Computed values

Sn$_4$CGe$_3$ in P$\bar{4}$m2; GGA-PBEsol; lowest optical phonon at the zone centre (negative if imaginary): 41.43 cm⁻¹
SrKP in F$\bar{4}$3m; PET-OMat-S (machine-learned potential); lowest optical phonon at the zone centre (negative if imaginary): 128.7 cm⁻¹; mean lattice thermal conductivity at 300 K: 2.960 W/(m K); mean lattice thermal conductivity at 300 K with a single isotope of each element: 2.970 W/(m K)
Pd$_2$HfCd in Fm$\bar{3}$m; SevenNet-0 (machine-learned potential); lowest optical phonon at the zone centre (negative if imaginary): 47.28 cm⁻¹
Cr2HfTaC2N2 in C2/m; SevenNet-0 (machine-learned potential); lowest optical phonon at the zone centre (negative if imaginary): -99.16 cm⁻¹
PtBa$_4$P in P2/m, biaxial ε$_∥$ = +1%, (010) plane; r²SCAN; lowest optical phonon at the zone centre (negative if imaginary): 45.68 cm⁻¹
Ag$_2$Cs$_2$SeTe in P$\bar{6}$m2, at the lattice parameters of Rb$_2$Ag$_2$SeTe; MACE-MPA-0 (machine-learned potential); lowest optical phonon at the zone centre (negative if imaginary): 37.71 cm⁻¹
monoclinic wolframite-type CuWO4 in P2/c; GGA-PBEsol (remark: not the ground state); lowest optical phonon at the zone centre (negative if imaginary): 101.1 cm⁻¹
CaRhPtO6 in P312; HSE; lowest optical phonon at the zone centre (negative if imaginary): -158.3 cm⁻¹